DFT results

compound & symmetry & functional & calculated band-gap energy [eV] \\
\hline
TiCuSi & P4/nmm, tetragonal & DFT (r2SCAN) & 0.00 \\
Pb$_3$TaZr$_2$O$_9$ & P$\bar{3}$m1, trigonal & MVS & 0.00 \\